Q: What does r²SCAN+rVV10 give for Zn6PbS6Se [No. 160]?
A: The V/N is 21.4 A^3/atom.

Task: estimate the r2SCAN result for K3Pt2O6 [No. 148].
Answer: EFG tensor eigenvalue Vzz for K 2.07 ×10²¹ V/m², quadrupole asymmetry parameter for potassium 0.60, absolute value of the nuclear quadrupole coupling constant of potassium 3.02 MHz and highest NQR transition frequency for K 1.60 MHz